Computed values

Within r2SCAN+rVV10, Ca12P5N2 [No. 12] is found to have an energy above the ground-state hull of 79 meV atom⁻¹, a cohesive energy (E_coh) of 3.97 eV per atom, a DOS at the Fermi level of 0.27 per eV per atom, a band-structure Sommerfeld coefficient γ_band of 12.3 mJ/(mol K²) and a density of 2.26 g/cm³.
Y6PtAs2Se3 [C2/m] was studied in DFT-r2SCAN, where its energy above the ground-state hull equals 30 meV atom⁻¹, its cohesive energy (E_coh) equals 5.51 eV per atom, its DOS at the Fermi level equals 0.48 per eV per atom, its band-structure Sommerfeld coefficient γ_band equals 13.6 mJ/(mol K²), its density equals 6.30 g/cm³ and its formation energy E_f calculated with spin–orbit coupling (SOC) equals -1.862 eV per atom.
Within DFT-r2SCAN, BaPd4Zn8 [No. 139] is found to have an energy above the ground-state hull of 91 meV atom⁻¹, a cohesive energy (E_coh) of 2.71 eV per atom, a DOS at the Fermi level of 0.39 per eV per atom, a band-structure Sommerfeld coefficient γ_band of 12.1 mJ/(mol K²) and a density of 8.31 g/cm³.
Within DFT-r2SCAN, AlNbO4 [No. 12] is found to have a vib. entropy (50 K) of 3.0 J/(mol K), a vib. entropy (100 K) of 16.2 J/(mol K), a vib. entropy (200 K) of 54.0 J/(mol K), a vib. entropy (298 K) of 90.6 J/(mol K), a vib. entropy (600 K) of 175.8 J/(mol K) and a vib. entropy (1000 K) of 247.2 J/(mol K).
Within DFT-r2SCAN, Co5Ni6Ir [No. 71] is found to have an energy above the ground-state hull of 15 meV atom⁻¹, a cohesive energy (E_coh) of 4.90 eV per atom, a DOS at the Fermi level of 0.63 per eV per atom, a band-structure Sommerfeld coefficient γ_band of 17.9 mJ/(mol K²), a density of 10.52 g/cm³ and a formation energy E_f calculated with spin–orbit coupling (SOC) of -0.010 eV per atom.
Within DFT-r2SCAN, BaLa(BO3)2 [No. 148] is found to have an energy above the ground-state hull of 126 meV atom⁻¹, a cohesive energy (E_coh) of 6.43 eV per atom, a DOS at the Fermi level of 0.64 per eV per atom, a band-structure Sommerfeld coefficient γ_band of 15.0 mJ/(mol K²) and a density of 4.18 g/cm³.
Within DFT-r2SCAN, CaLa2PtAl3Ge2 [No. 38] is found to have an energy above the ground-state hull of 55 meV atom⁻¹, a cohesive energy (E_coh) of 4.67 eV per atom, a DOS at the Fermi level of 0.45 per eV per atom, a band-structure Sommerfeld coefficient γ_band of 9.63 mJ/(mol K²), a density of 6.21 g/cm³ and a formation energy E_f calculated with spin–orbit coupling (SOC) of -0.869 eV per atom.
Within DFT-r2SCAN, AgIn(SeO4)2 [No. 12] is found to have a vib. entropy (50 K) of 38 J/(mol K), a vib. entropy (100 K) of 101 J/(mol K), a vib. entropy (200 K) of 205 J/(mol K), a vib. entropy (298 K) of 288 J/(mol K), a vib. entropy (600 K) of 463 J/(mol K) and a vib. entropy (1000 K) of 607 J/(mol K).
Within DFT-r2SCAN, Pt9CuIn2 [No. 123] is found to have an energy above the ground-state hull of 23 meV atom⁻¹, a cohesive energy (E_coh) of 5.30 eV per atom, a DOS at the Fermi level of 0.96 per eV per atom, a band-structure Sommerfeld coefficient γ_band of 27.0 mJ/(mol K²), a density of 18.17 g/cm³ and a formation energy E_f calculated with spin–orbit coupling (SOC) of -0.286 eV per atom.
Within DFT-r2SCAN, Ag2AuBi [P4/mmm] is found to have an energy above the ground-state hull of 125 meV atom⁻¹, a cohesive energy (E_coh) of 2.79 eV per atom, a DOS at the Fermi level of 0.30 per eV per atom, a band-structure Sommerfeld coefficient γ_band of 2.80 mJ/(mol K²), a density of 12.64 g/cm³ and a formation energy E_f calculated with spin–orbit coupling (SOC) of 0.119 eV per atom.
La6RhIr2N [No. 146] was studied in DFT-r2SCAN, where its energy above the ground-state hull equals 98 meV atom⁻¹, its cohesive energy (E_coh) equals 5.59 eV per atom, its DOS at the Fermi level equals 0.35 per eV per atom, its band-structure Sommerfeld coefficient γ_band equals 8.3 mJ/(mol K²), its density equals 7.92 g/cm³ and its formation energy E_f calculated with spin–orbit coupling (SOC) equals -0.767 eV per atom.
Within r2SCAN+rVV10, Si58C42 glass (mass density 2.481 g cm⁻³) (remark: a learned potential made the glass) is found to have a phonon entropy Sph (T = 300 K) of 1.53 k_B per atom and a zero point energy EZP of 89.6 meV atom⁻¹.
CoNiCu2 [R-3m] was studied in PBEsol+DMFT, where its coefficient of the T-linear term in the electronic heat capacity equals 47.52 mJ/(mol K²).
Pd2TiIn [No. 194] was studied in DFT-r2SCAN, where its energy above the ground-state hull equals 62 meV atom⁻¹, its cohesive energy (E_coh) equals 4.38 eV per atom, its DOS at the Fermi level equals 0.31 per eV per atom, its band-structure Sommerfeld coefficient γ_band equals 2.92 mJ/(mol K²) and its density equals 9.02 g/cm³.
ScMgGa2 [No. 123] was studied in r2SCAN, harmonic, at constant volume, where its harmonic heat capacity CV at 298 K (r2SCAN) equals 94.0 J/(mol K).
Within r2SCAN+rVV10, Ga2GeTe [I-42d] is found to have a Cv (T = 50 K) of 36.0 J/(mol K), a Cv (T = 100 K) of 66.8 J/(mol K), a Cv (T = 200 K) of 88.4 J/(mol K), a Cv (T = 298 K) of 94.4 J/(mol K), a Cv (T = 600 K) of 98.4 J/(mol K) and a Cv (T = 1000 K) of 99.2 J/(mol K).
NiAl [No. 198] was studied in PBEsol+DMFT, where its coefficient of the T-linear term in the electronic heat capacity equals 1.956 mJ/(mol K²).
Within DFT-r2SCAN, Cu3AsSe3S [No. 8] is found to have an energy above the ground-state hull of 13 meV atom⁻¹, a cohesive energy (E_coh) of 3.35 eV per atom, a DOS at the Fermi level of 0.20 per eV per atom, a band-structure Sommerfeld coefficient γ_band of 3.68 mJ/(mol K²) and a density of 5.40 g/cm³.
Pd3Ag2Se2 [C2/m] was studied in DFT-r2SCAN, where its energy above the ground-state hull equals 101 meV atom⁻¹, its cohesive energy (E_coh) equals 3.46 eV per atom, its DOS at the Fermi level equals 0.38 per eV per atom, its band-structure Sommerfeld coefficient γ_band equals 6.30 mJ/(mol K²) and its density equals 9.29 g/cm³.
Within PBEsol+DMFT, NiAl4Sn [No. 123] is found to have a coefficient of the T-linear term in the electronic heat capacity of 4.656 mJ/(mol K²).
Within DFT-r2SCAN, ZrNiSi2 [No. 63] is found to have an energy above the ground-state hull of 9 meV atom⁻¹, a cohesive energy (E_coh) of 5.69 eV per atom, a DOS at the Fermi level of 0.19 per eV per atom, a band-structure Sommerfeld coefficient γ_band of 1.84 mJ/(mol K²) and a density of 5.89 g/cm³.
Within DFT-r2SCAN, La6AgIn2 [P-62m] is found to have an energy above the ground-state hull of 42 meV atom⁻¹, a cohesive energy (E_coh) of 3.83 eV per atom, a DOS at the Fermi level of 1.02 per eV per atom, a band-structure Sommerfeld coefficient γ_band of 21.60 mJ/(mol K²) and a density of 6.59 g/cm³.
Within r2SCAN+rVV10, AuGe3Te4 [No. 44] is found to have an energy above the ground-state hull of 59 meV atom⁻¹, a cohesive energy (E_coh) of 3.26 eV per atom, a DOS at the Fermi level of 0.30 per eV per atom, a band-structure Sommerfeld coefficient γ_band of 5.68 mJ/(mol K²), a density of 7.63 g/cm³ and a formation energy E_f calculated with spin–orbit coupling (SOC) of -0.003 eV per atom.
Fe7W(PO4)12 [P1] was studied in r2SCAN+U, where its energy above the ground-state hull equals 136 meV atom⁻¹, its DOS at the Fermi level equals 0.19 per eV per atom, its band-structure Sommerfeld coefficient γ_band equals 30.6 mJ/(mol K²), its density equals 3.28 g/cm³ and its density of states at the Fermi level with spin-orbit coupling equals 0.19 per eV per atom.
Within DFT-r2SCAN, Pt5In [No. 65] is found to have an energy above the ground-state hull of 4 meV atom⁻¹, a cohesive energy (E_coh) of 5.42 eV per atom, a DOS at the Fermi level of 0.97 per eV per atom, a band-structure Sommerfeld coefficient γ_band of 13.68 mJ/(mol K²), a density of 19 g/cm³ and a formation energy E_f calculated with spin–orbit coupling (SOC) of -0.259 eV per atom.
ScRh4ZnAl2 [P4/mmm] was studied in DFT-r2SCAN, where its energy above the ground-state hull equals 0.0 meV atom⁻¹, its cohesive energy (E_coh) equals 5.33 eV per atom, its DOS at the Fermi level equals 0.18 per eV per atom, its band-structure Sommerfeld coefficient γ_band equals 3.36 mJ/(mol K²) and its density equals 8.56 g/cm³.
Mg3Co4Ga [No. 123] was studied in PBEsol+DMFT, where its coefficient of the T-linear term in the electronic heat capacity equals 34.640 mJ/(mol K²).
Cu2Al3 [No. 166] was studied in DFT-r2SCAN, where its energy above the ground-state hull equals 122 meV atom⁻¹, its cohesive energy (E_coh) equals 3.81 eV per atom, its DOS at the Fermi level equals 0.30 per eV per atom, its band-structure Sommerfeld coefficient γ_band equals 3.55 mJ/(mol K²) and its density equals 4.97 g/cm³.
Within DFT-r2SCAN, Ba3Mg8Ag3 [Immm] is found to have an energy above the ground-state hull of 82 meV atom⁻¹, a cohesive energy (E_coh) of 2.12 eV per atom, a DOS at the Fermi level of 0.53 per eV per atom, a band-structure Sommerfeld coefficient γ_band of 17.5 mJ/(mol K²) and a density of 3.76 g/cm³.
Y4RhCu3 [No. 25] was studied in DFT-r2SCAN, where its energy above the ground-state hull equals 3 meV atom⁻¹, its cohesive energy (E_coh) equals 4.61 eV per atom, its DOS at the Fermi level equals 0.61 per eV per atom, its band-structure Sommerfeld coefficient γ_band equals 11.60 mJ/(mol K²) and its density equals 6.28 g/cm³.
Zr3SnO8 [P-43m] was studied in DFT-r2SCAN, where its Cv (T = 50 K) equals 28 J/(mol K), its Cv (T = 100 K) equals 86 J/(mol K), its Cv (T = 200 K) equals 176 J/(mol K), its Cv (T = 298 K) equals 226 J/(mol K), its Cv (T = 600 K) equals 276 J/(mol K) and its Cv (T = 1000 K) equals 290 J/(mol K).
VCo5Ga2 [No. 139] was studied in DFT-r2SCAN, where its energy above the ground-state hull equals 76 meV atom⁻¹, its cohesive energy (E_coh) equals 4.38 eV per atom, its DOS at the Fermi level equals 0.58 per eV per atom, its band-structure Sommerfeld coefficient γ_band equals 10.88 mJ/(mol K²) and its density equals 8.64 g/cm³.